Computed values

- Ga$_{2}$SiTe (P-4m2), carriers: electrons: a thermal average over PBEsol's bands (fitted to HSE06's, with spin-orbit coupling) electron conductivity mass m*$_{c}$ from the HSE06 band structure 0.333 m_e
- GeSi$_{4}$O$_{2}$S$_{4}$ (I-4m2), carriers: both: a thermal average over PBEsol's bands (fitted to HSE06's) electron conductivity mass m*$_{c}$ from the HSE06 band structure 0.564 m_e, hole transport effective mass m*$_{σ}$ from HSE06 bands 0.957 m_e